Calculated properties

With DFT (LDA), we obtain for Pb2Sn2S2TeSe (Pm) (+1.2% uniaxial strain along [100]) an energy relative to the unstrained cell of 0.311 meV/atom and a uniaxial stress, positive in tension of 0.342 GPa.